DFT results

CsKNp2O7 (P4/mmm, no. 123) by r2SCAN meta-GGA → electron effective mass 3.20 mₑ
Sc2Ni3Rh3 (Pmmm) by r2SCAN meta-GGA → plasma energy ħω_p 4.37 eV, r.m.s. Fermi speed 3.59 ×10⁵ m/s, figure of merit ρ_0λ 10.2 ×10⁻¹⁶ Ω m², plasma frequency along the direction where it is lowest 3.98 eV, Drude plasma energy (maximum over directions) 4.58 eV, product of resistivity and electron mean free path along the most favourable axis 9.14 ×10⁻¹⁶ Ω m²
Pm-3m SrTl(110) on P21/c SrNb2O6(010) by r2SCAN+rVV10 with HSE06 band edges (remark: this method failed a lab check: a barrier's change between two metals on one substrate) → E_c − E_F at the interface 0.252 eV, E_F − E_v at the interface 4.26 eV
FeRuRh2 (I4/mmm, no. 139) by r2SCAN meta-GGA → mean atoms-in-molecules (AIM) basin volume for Fe 9.9 Å³, mean atoms-in-molecules (AIM) basin volume for Ru 14.4 Å³, mean atoms-in-molecules (AIM) basin volume for Rh 14.6 Å³
CsTbZnSe3 (Cmcm), Se vacancy, site 8f at 0 0.38 0.56 by r2SCAN+rVV10 with HSE06 band edges (remark: further charges may be stable) → zero-phonon line for electron capture in charge state +1 1.76 eV, reorganisation energy λ for electron capture by a centre of charge +1 0.77 eV, mean energy of the phonons coupled to electron capture by a center of charge +1 16 meV, Huang–Rhys factor (lower bound) for electron capture in the +1 charge state 47.4, classical ΔE_b for nonradiative electron capture at charge +1 0.32 eV, luminescence peak if a centre of charge +1 captures an electron radiatively 0.99 eV
ordered Hg0.5Cd0.5Te (Cm, no. 8), temperature: 300 K by r2SCAN+rVV10 → lattice thermal conductivity (k_L) 0.68 W/m·K, isotopically pure lattice thermal conductivity 0.68 W/m·K, κ_lat (grain size 100 nm) 0.52 W/m·K, lattice thermal diffusivity (D_lat) 0.58 mm²/s, isochoric volumetric heat capacity 1.17 MJ/(m³ K), anharmonic phonon line width in % of frequency (heat-capacity-weighted average) 6.0
Ti4GeB4N (P-6m2, no. 187), (10-15) surface plane by r2SCAN meta-GGA → specific surface energy 2.50 J/m²
HgSnCl2 (R-3m, no. 166) by r2SCAN+rVV10 → E_hull 173 meV/atom, cohesive energy 2.45 eV atom⁻¹, density ρ 4.99 g/cm3, formation energy per atom including spin-orbit coupling -0.709 eV atom⁻¹
Hf2CN (R-3m, no. 166) by r2SCAN meta-GGA → bulk modulus K 264 GPa
C6H4FeN3O4S (P-1, no. 2) by r2SCAN+rVV10 → elastic modulus c45 -0.3 GPa, elastic modulus c46 -0.9 GPa, elastic modulus c56 -0.3 GPa
LiPtTeO6 (P-31c, no. 163) by r2SCAN meta-GGA → Curie temperature 160 K, mean-field ordering temperature 216 K, Weiss temperature θ_W 216 K, magnon bandwidth 165 meV
Sc5Co6Al (Cmmm) by r2SCAN meta-GGA → Sc 3d contribution to N(E_F) in states per eV per Sc atom 0.17, Co 3d contribution to N(E_F) in states per eV per Co atom 0.16, Al 3p contribution to N(E_F) in states per eV per Al atom 0.30
MnPd2Al4 (R-3m, no. 166) by PET-OMat-S (machine-learned potential) → elastic constant C44 48.13 GPa, Poisson's ratio (Voigt–Reuss–Hill average) 0.306, polycrystalline P-wave velocity 5.728 km/s, polycrystalline transverse sound velocity 3.028 km/s, Debye temperature from elastic constants 406.6 K
Fe4NiPt4 (I4/mmm, no. 139) by r2SCAN meta-GGA → CIE 1976 lightness 82, color coordinate a* -1, b* (CIELAB color) 0.00, C*_ab 1
ordered Ga0.5Al0.5P (R3m, no. 160), biaxially strained by +1.5% in the (0001) plane, cell otherwise fixed by N12 → lowest ω_opt(Γ) (< 0 if imaginary) 107.9 cm-1
ordered In0.5Ga0.5N (I-42d, no. 122), substitutional O on the N site (O_{N}) by HSE06 hybrid DFT → ε(+/0) − E_v 1.49 eV, donor ionization energy (+/0) 0.01 eV